## sodium diselenide (space group R3m, no. 160)
PBEsol results
cell volume V (hexagonal axes, 12 atoms): 303.9 Å³

## Co₃PdTe₄ (space group P2/m, no. 10)
PBE results
remark: doubtful
cell volume V: 150.1 Å³
number of atoms in the cell: 8

## Ca₅Ga₂N₄ (space group Cmce, no. 64)
PET-MAD-S 1.6+D3(BJ) (machine-learned potential) results
cell volume V: 760.0 Å³
number of formula units Z: 4
volume per atom: 17.27 Å³

## Cs2PdPt2Se4 (space group Fmmm)
PBEsol results
cell volume V: 1022 Å³
number of formula units Z: 4
volume per atom: 28.38 Å³

## BaCo₂SnN₂ (space group P-1, no. 2)
r²SCAN results
cell volume V (Z = 12): 1331 Å³

## silicon (space group Ia-3, no. 206)
LDA results
cell volume V (16 atoms): 286.9 Å³

## Cu3VSTe3 (space group R3m)
SCAN results
cell volume V (hexagonal axes): 563.6 Å³
number of atoms in the cell: 24

## CGa₄Cl₆O (space group R3m, no. 160)
SevenNet-0+D3(BJ) (machine-learned potential) results
cell volume V (hexagonal axes): 915.9 Å³
number of atoms in the cell: 36
volume per atom: 25.44 Å³

## BaTiTa2O8 (space group C2/m)
HSE06 results
cell volume V: 407.9 Å³
number of atoms in the cell: 24

## MnCoNi₂B₂ (space group Fmm2, no. 42)
MACE-MPA-0 (machine-learned potential) results
cell volume V (24 atoms): 211.9 Å³

## La₄Ti₂MgZnN₂ (space group I4/mmm, no. 139)
PBEsol results
cell volume V: 438.3 Å³
number of formula units Z: 2

## Sc₂MgSe₄ spinel
r²SCAN results
cell volume V: 1395 Å³
number of atoms in the cell: 56

## AuMnO₂ (space group R-3m, no. 166)
mBEEF results
cell volume V (hexagonal axes): 149.6 Å³
number of atoms in the cell: 12

## KCrS (space group P4/nmm, no. 129)
r²SCAN results
cell volume V: 132.4 Å³
number of atoms in the cell: 6
volume per atom: 22.06 Å³

## CuGeBiTe (space group R3m, no. 160)
r²SCAN+D3(BJ)-ATM results
cell volume V (hexagonal axes, 12 atoms): 338.2 Å³

## La₃Ni₂Rh₄ (space group P-1, no. 2)
r²SCAN results
cell volume V (Z = 2): 320.8 Å³
volume per atom: 17.82 Å³